Computed values

Mg2HfO4 (C2/m), Dy on Mg's site, in the growth that favours it most by r2SCAN with HSE06 band edges (remark: further charges may be stable) → defect formation enthalpy with the Fermi energy at midgap -0.40 eV
ordered AgAlTe₀.₅S₁.₅ (C2), vacant sulfur site, Wyckoff position 4c at (0.25, 0.29, 0.7), growth conditions giving the defect its lowest formation energy by r2SCAN with HSE06 band edges → defect formation enthalpy with the Fermi energy at midgap 1.61 eV
α-Al₄SiC₄, vacant aluminum site, 2b site (1/3, 2/3, 0.3), under the growth conditions most favorable for the defect by r2SCAN with HSE06 band edges (remark: further charges may be stable) → defect formation enthalpy with the Fermi energy at midgap 2.91 eV
ordered Sr₀.₈Ca₀.₂O (I4/m), strontium-site lithium, at the defect's most favorable μ limit by r2SCAN with HSE06 band edges (remark: further charges may be stable) → defect formation enthalpy with the Fermi energy at midgap 0.27 eV
Cu₂HgSnTe₂Se₂ (C2), tellurium-site nitrogen, at the defect's most favorable μ limit by r2SCAN+rVV10 with HSE06 band edges → defect formation enthalpy with the Fermi energy at midgap 3.19 eV
ordered In₀.₈₇₅Ga₀.₁₂₅P (F4̄3m), indium-site terbium, 24g site at (0.0, 0.25, 0.25), under growth conditions most favorable to the defect by r2SCAN+rVV10 with HSE06 band edges → defect formation enthalpy with the Fermi energy at midgap 1.81 eV
CaIn₂O₄ (Fd3̄m), vacant oxygen site, at the defect's most favorable μ limit by r2SCAN with HSE06 band edges (remark: further charges may be stable) → defect formation enthalpy with the Fermi energy at midgap 0.46 eV
ordered Cd₀.₅Zn₀.₅S (Pna2₁), zinc-site lithium, at the defect's most favorable μ limit by r2SCAN with HSE06 band edges (remark: further charges may be stable) → defect formation enthalpy with the Fermi energy at midgap 0.18 eV